1. ZnNa2H4 [Pmn2_1]: DFT (PBE) enthalpy of formation -0.15 eV/atom